DFT results

Crystal & Space group & Functional & Result \\
\hline
hexagonal MoU2 & - & LDA & conventional cell volume (Z = 1) 51.87 Å³ \\
Ga3AlN3P & Cm & PBEsol & conventional cell volume (16 atoms) 209.4 Å³ \\